{"formula": "La2MgPt3Ga4", "sg": "P-4m2", "xc": "DFT (r2SCAN)", "E_above_hull [meV/atom]": 40, "cohesive energy [eV per atom]": 4.75, "density of states at the Fermi level [per eV per atom]": 0.54, "unenhanced Sommerfeld coefficient γ [mJ/(mol K²)]": 12.8, "density ρ [g cm⁻³]": 9.64, "ΔHf (incl. SOC) [eV per atom]": -0.945}
{"formula": "InScTi2Ag2", "sg": "I4mm", "xc": "PBEsol+DMFT", "γel [mJ/(mol K²)]": 34.218}
{"formula": "Ca2OSe", "sg": "Pmmn", "xc": "PET-MAD, harmonic, at constant volume, on a structure that the potential relaxed and DFT didn't", "MLIP harmonic CV(298 K) [J/(mol K)]": 89.2}
{"formula": "ZrNbZn", "sg": "I4mm", "xc": "PBEsol+DMFT", "γel [mJ/(mol K²)]": 7.011}
{"formula": "CuAgIn2S4", "sg": "I-4", "xc": "DFT (PBEsol)", "Gruneisen gamma at room temperature": 0.657, "isobaric heat capacity Cp at room temperature [J/(mol K)]": 184.56, "S(298.15 K) [J/(mol K)]": 282.56}
{"formula": "TlCr2Se4", "sg": "P2/m", "xc": "r2SCAN+rVV10", "E_above_hull [meV/atom]": 33, "cohesive energy [eV per atom]": 3.64, "density of states at the Fermi level [per eV per atom]": 0.32, "unenhanced Sommerfeld coefficient γ [mJ/(mol K²)]": 5.25, "density ρ [g cm⁻³]": 5.98, "ΔHf (incl. SOC) [eV per atom]": -0.674}
{"formula": "tetragonal SiS2", "sg": "I-42d", "xc": "DFT (r2SCAN)", "vibrational entropy at 50 K [J/(mol K)]": 5.4, "vibrational entropy at 100 K [J/(mol K)]": 19.5, "vibrational entropy at 200 K [J/(mol K)]": 46.8, "vibrational entropy at 298 K [J/(mol K)]": 69.0, "vibrational entropy at 600 K [J/(mol K)]": 115.5, "vibrational entropy at 1000 K [J/(mol K)]": 152.4, "expt.": "SiS2 (Ibam): standard entropy = 80.3 J/(mol K) (298 K)"}
{"formula": "La4Ir2S", "sg": "C2/m", "xc": "DFT (r2SCAN)", "E_above_hull [meV/atom]": 95, "cohesive energy [eV per atom]": 5.84, "density of states at the Fermi level [per eV per atom]": 0.59, "unenhanced Sommerfeld coefficient γ [mJ/(mol K²)]": 9.73, "density ρ [g cm⁻³]": 7.51, "ΔHf (incl. SOC) [eV per atom]": -1.105}
{"formula": "NaSrAg2Te4", "sg": "I4mm", "xc": "r2SCAN+rVV10", "E_above_hull [meV/atom]": 9, "cohesive energy [eV per atom]": 3.19, "density of states at the Fermi level [per eV per atom]": 0.20, "unenhanced Sommerfeld coefficient γ [mJ/(mol K²)]": 3.84, "density ρ [g cm⁻³]": 6.24, "ΔHf (incl. SOC) [eV per atom]": -0.757}
{"formula": "La2SiTe", "sg": "R-3m", "xc": "r2SCAN+rVV10", "E_above_hull [meV/atom]": 28, "cohesive energy [eV per atom]": 5.30, "density of states at the Fermi level [per eV per atom]": 0.10, "unenhanced Sommerfeld coefficient γ [mJ/(mol K²)]": 0.96, "density ρ [g cm⁻³]": 5.55, "ΔHf (incl. SOC) [eV per atom]": -1.359}
{"formula": "NbTe4 (niobium tetratelluride)", "sg": "P4/mcc", "case": "-0.75% equibiaxial strain in (100)", "xc": "PBEsol+DMFT", "γel [mJ/(mol K²)]": 3.245}
{"formula": "Pd3Ag2Se2", "sg": "C2/m", "xc": "DFT (r2SCAN)", "E_above_hull [meV/atom]": 101, "cohesive energy [eV per atom]": 3.46, "density of states at the Fermi level [per eV per atom]": 0.38, "unenhanced Sommerfeld coefficient γ [mJ/(mol K²)]": 6.30, "density ρ [g cm⁻³]": 9.29}